First-principles data

monoclinic Ni<sub>3</sub>W<sub>4</sub>Y<sub>2</sub>C<sub>3</sub> in C2/c, No. 15 / r²SCAN / mean Bader charge (Y): 1.69 e / mean Bader charge (W): 0.95 e / mean Bader charge (Ni): -0.71 e / mean Bader charge (C): -1.69 e